{"formula": "NbAlHf2N4", "sg": "No. 119", "xc": "r2SCAN", "unit cell volume [Å³]": 172.1, "number of atoms in the cell": 16}
{"formula": "ZnMgP", "sg": "No. 12", "xc": "r2SCAN0", "volume of the conventional unit cell (12 atoms) [Å³]": 221.2, "volume per atom [Å³]": 18.43}
{"formula": "ScGaN2", "sg": "R-3m", "xc": "PET-OMat-S (machine-learned potential)", "unit cell volume (hexagonal axes) [Å³]": 128.1, "number of formula units Z": 3}
{"formula": "B2 ScRh", "sg": "Pm-3m", "xc": "PBEsol", "volume of the conventional unit cell (Z = 1) [Å³]": 32.37}
{"formula": "Al4Ni", "sg": "No. 139", "xc": "MACE-MPA-0 (machine-learned potential)", "conventional cell volume (10 atoms) [Å³]": 147.2}
{"formula": "Rh3MnB2C2", "sg": "No. 187", "xc": "LDA", "unit-cell volume (8 atoms) [Å³]": 74.43}
{"formula": "SnAg3Mg4", "sg": "No. 166", "xc": "PBEsol", "unit cell volume (hexagonal axes) [Å³]": 455.5, "number of atoms in the cell": 24, "volume per atom [Å³]": 18.98}
{"formula": "lanthanum oxide (La2O3)", "sg": "No. 148", "xc": "PBEsol", "cell volume (hexagonal axes) [Å³]": 553.2, "number of formula units Z": 6, "volume per atom [Å³]": 18.44}
{"formula": "PtSrAs2", "sg": "No. 10", "xc": "optB88-vdW", "unit cell volume [Å³]": 95.39, "number of formula units Z": 1}
{"formula": "PtIrHfScSb2", "sg": "No. 160", "xc": "r2SCAN", "volume of the conventional unit cell (hexagonal axes) [Å³]": 379.4, "number of formula units Z": 3}
{"formula": "SnInCu6", "sg": "No. 123", "xc": "revPBE", "cell volume [Å³]": 120.8, "number of atoms in the cell": 8}
{"formula": "AlInZnS4", "sg": "No. 82", "xc": "LDA", "unit cell volume [Å³]": 292.3, "number of atoms in the cell": 14, "volume per atom [Å³]": 20.88}
{"formula": "Ag2KBN2", "sg": "No. 139", "xc": "PET-OMAD-S (machine-learned potential)", "cell volume [Å³]": 174.5, "number of formula units Z": 2, "volume per atom [Å³]": 14.54}
{"formula": "PtPdLi4", "sg": "No. 191", "xc": "PBEsol", "cell volume (Z = 1) [Å³]": 79.92, "volume per atom [Å³]": 13.32}
{"formula": "Hf2AlO", "sg": "P63/mmc", "xc": "r2SCAN", "cell volume (8 atoms) [Å³]": 122.9}
{"formula": "PdMn2Ta3", "sg": "No. 123", "xc": "PBEsol", "cell volume V [Å³]": 87.80, "number of formula units Z": 1}
{"formula": "chalcopyrite zinc germanium phosphide", "xc": "PBEsol", "conventional cell volume (16 atoms) [Å³]": 314.3}
{"formula": "Sn4Ti5", "sg": "No. 193", "xc": "r2SCAN", "unit cell volume [Å³]": 342.7, "number of atoms in the cell": 18}
{"formula": "Sn3Zn11Ge4Sb2Te10", "sg": "No. 119", "xc": "PBEsol", "cell volume (60 atoms) [Å³]": 1687}
{"formula": "Cr8Ga3CuSe16", "sg": "No. 115", "xc": "r2SCAN", "unit cell volume (Z = 1) [Å³]": 591.1}
{"formula": "CdI2-type magnesium bromide", "xc": "PET-OMat-S+D3(BJ) (machine-learned potential)", "cell volume V [Å³]": 78.85, "number of atoms in the cell": 3}
{"formula": "NbRuNiAl", "sg": "I-4m2", "xc": "PBEsol", "volume of the conventional unit cell [Å³]": 110.5, "number of formula units Z": 2}
{"formula": "BaCdOPo", "sg": "P63mc", "xc": "PET-MAD-S 1.6 (machine-learned potential)", "unit cell volume [Å³]": 232.3, "number of formula units Z": 2, "volume per atom [Å³]": 29.03}
{"formula": "Zr2S3Se", "sg": "No. 12", "xc": "rVV10", "unit-cell volume [Å³]": 587.2, "number of formula units Z": 4, "volume per atom [Å³]": 24.47}
{"formula": "SnSr2Si2", "sg": "No. 10", "xc": "PBEsol", "cell volume (Z = 1) [Å³]": 130.1}
{"formula": "In2SrP2", "sg": "No. 166", "xc": "PET-OMAD-S (machine-learned potential)", "conventional cell volume (hexagonal axes, Z = 3) [Å³]": 385.9}
{"formula": "Bi6Y3Lu2La", "sg": "No. 12", "xc": "MACE-MPA-0 (machine-learned potential)", "unit-cell volume [Å³]": 769.6, "number of formula units Z": 2}
{"formula": "LiCuZnHfS4", "sg": "P222", "xc": "PBEsol", "cell volume V (8 atoms) [Å³]": 159.3}
{"formula": "strontium digallide (SrGa2)", "sg": "No. 191", "xc": "PBE", "cell volume (Z = 1) [Å³]": 78.97, "volume per atom [Å³]": 26.32}
{"formula": "WScBe2S3O3", "sg": "No. 1", "xc": "r2SCAN+D3(BJ)-ATM", "conventional cell volume (Z = 1) [Å³]": 131.7}
{"formula": "CoLiRb2Cl6", "sg": "No. 164", "xc": "PET-OMat-S (machine-learned potential)", "conventional cell volume (10 atoms) [Å³]": 264.0}
{"formula": "PtAcH5", "sg": "No. 4", "xc": "r2SCAN", "volume of the conventional unit cell (14 atoms) [Å³]": 161.8, "volume per atom [Å³]": 11.56}